Calculations on the 119Sn Mössbauer parameters of monoclinic VSnNaO5 (space group C2/c, no. 15) with DFT (r2SCAN) yield an isomer shift at Sn nuclei (CaSnO3 or SnO2 standard) of 0.09 mm/s, a Sn quadrupole splitting of 1.74 mm/s, a tin electric field gradient (V_zz) of -21.0 ×10²¹ V/m² and an asymmetry parameter η of the Sn EFG tensor of 0.06. With hybrid DFT (HSE06), we obtain for Ca on Zr's site next to Nb on Zr's site in monoclinic ZrO2 (space group P21/c) (remark: the host may rearrange around Ca_Zr(0)) a pair binding energy for neutral pair from neutral constituents (positive means attraction) of 2.56 eV. With DFT (r2SCAN), we obtain for NaSbS2 (space group C2/m) a conduction-band effective mass of 0.10 m₀. With DFT (r2SCAN), we obtain for orthorhombic TiEuLiO4 (space group Pbcm, no. 57) a total magnetic moment per atom of 0.9 Bohr magnetons per atom. Calculations on Ta2Pt3Se8 (space group Pbam) with r²SCAN with HSE06 band edges yield a p-type doping limit above the VBM of -0.24 eV and a depth of the n-type pinning level below E_C of -0.55 eV. With r²SCAN with spin–orbit coupling, we obtain for electron transport in monoclinic FeAs4 (space group C2/m, no. 12) (remark: The undoped crystal's own electrons and holes change the coefficient by 10 μV/K or more up to 10¹⁸ per cm³ at 300 K, up to 10¹⁹ at 600 K and up to 10²⁰ at 900 K, and the second set's often at heavier doping and lower temperature too. Those values, of which some even have their sign reversed, hang on the gap, and on giving electrons and holes the same relaxation time. r2SCAN usually makes a gap too narrow. HSE06 gives these bands a gap of 0.66 eV) a maximum power factor divided by relaxation time at 300 K with a Seebeck coefficient magnitude of at least 100 μV/K of 22 ×10¹⁰ W/(m K² s). Calculations on a Co-on-In substitution in monoclinic Al2InP3 (space group Cc, no. 9) (in the growth that favours it most) with r²SCAN with HSE06 band edges yield a formation energy (E_F = E_g/2) of 1.70 eV. Calculations on monoclinic U2Gd3O10 (space group Cm, no. 8) with r²SCAN+U yield a Gd-site μ_spin magnitude (incl. SOC) of 6.84 Bohr magnetons and a net spin moment μ_S from a spin-orbit calculation of 6.05 μB per formula unit.